Formula	Symmetry	Functional	Result
K$_{3}$TmOs$_{2}$O$_{9}$	P-3m1, No. 164	DFT (r2SCAN)	net moment of the non-4f electrons 0.00 μB per formula unit
ErFe₄Ge₂	P4₂/mnm	DFT (r2SCAN)	net moment of the non-4f electrons 9.83 μB per formula unit; magnetization excluding 4f moments 1.09 T; percentage spin polarisation at E$_{F}$ without 4f moments -33
Cu₂GaO₇PrSr₂	Ima2	DFT (r2SCAN)	net moment of the non-4f electrons 0.00 μB per formula unit